Within PET-MAD-S 1.6+D3(BJ) (machine-learned potential), Cl<sub>2</sub>CuK (space group #122) (remark: doubtful: it relaxed to a cell whose proportions differ from the given one's by over 8%) is found to have a lowest optical phonon at the zone centre (negative if imaginary) of 55.79 cm⁻¹.